First-principles data

Sc6Pd5Ag in Immm by DFT-r2SCAN → single-crystal elastic constant C44 43.1 GPa, single-crystal elastic constant C55 29.9 GPa, single-crystal elastic constant C66 42.7 GPa
InAuSb in F-43m, No. 216 by DFT-PBEsol → enthalpy of formation -0.1 eV per atom